DFT results

compound	space group	functional	result	measured
PtFe₂Mo	I4̄m2	r2SCAN meta-GGA	distance to the convex hull 154 meV per atom; energy of cohesion 5.21 eV atom⁻¹; density of states at the Fermi level 0.66 per eV per atom; bare Sommerfeld coefficient 6.16 mJ/(mol K²); D_calc 12.3 g/cm3; heat of formation with spin-orbit effects included -0.047 eV atom⁻¹	-
CoFeS2	Aem2	r2SCAN+rVV10	vibrational entropy at 50 K 10.4 J/(mol K); vibrational entropy at 100 K 32.8 J/(mol K); vibrational entropy at 200 K 76.8 J/(mol K); vibrational entropy at 298 K 110.4 J/(mol K); vibrational entropy at 600 K 176.0 J/(mol K); vibrational entropy at 1000 K 226.0 J/(mol K)	-
Co₃U₂Si₅	Ibam	r2SCAN meta-GGA	distance to the convex hull 0.0 meV per atom; energy of cohesion 5.41 eV atom⁻¹; density of states at the Fermi level 0.36 per eV per atom; bare Sommerfeld coefficient 8.4 mJ/(mol K²); D_calc 8.91 g/cm3; heat of formation with spin-orbit effects included -0.583 eV atom⁻¹	Sommerfeld coefficient 230 mJ/(mol K²), density 8.79 g/cm³ (X-ray density, X-ray diffraction)
ThCaK₂Se₄	P2/m	r2SCAN+rVV10	vibrational entropy at 50 K 40.8 J/(mol K); vibrational entropy at 100 K 121.6 J/(mol K); vibrational entropy at 200 K 240.0 J/(mol K); vibrational entropy at 298 K 315.2 J/(mol K); vibrational entropy at 600 K 452.8 J/(mol K); vibrational entropy at 1000 K 553.6 J/(mol K)	-